| Crystal | Symmetry | Case | experimental value | Method | Remark | Computed band gap [eV] |
|---|---|---|---|---|---|---|
| Y4SnC2Bi | P-6m2, no. 187 | (11-20)-oriented surface, 3.6 Å thin film | - | HSE06 | doubtful | 0.53 |
| manganese monosulfide | I-4m2, no. 119 | - | - | DD-r2SCANH | - | 3.57 |
| Cs2Sc2PaTe6 | C2/m, no. 12 | - | - | HSE06 | - | 1.69 |
| SnGe4C | Cm, no. 8 | -0.5% [001] uniaxial strain | - | PBEsol | - | 0.00 |
| Ag2AlBS4 | I-4 | +0.75% biaxial strain in the (001) plane | - | HSE06 | - | 3.24 |
| CaAl2Se2Te2 | Cccm, no. 66 | - | - | PBEsol | - | 1.92 |
| CuSnGeO5 | C2/c, no. 15 | in the unit cell of CdSnGeO5 | - | LDA | - | 0.00 |
| A15 V3Au | - | +1% strain along [001], no Poisson relaxation | unstrained V3Au (A15, Pm-3n): band gap = 0 eV (a metal, no gap) | AM05 | - | 0.00 |